First-principles data

| Crystal | Symmetry | Method | Result |
|---|---|---|---|
| tetragonal GdV2O4 | #141 | HSE06 | unit cell volume 322.6 Å³; number of atoms in the cell 28 |
| Cs2Ti6O13 | C2/m | r2SCAN | unit cell volume (Z = 2) 565.3 Å³ |
| tetragonal CsRbCu2F6 | #97 | MS-B86bl | unit cell volume 348.7 Å³; number of formula units Z 2; volume per atom 17.43 Å³ |
| trigonal HfTaN2 | #164 | PBEsol | unit cell volume 44.62 Å³; number of formula units Z 1 |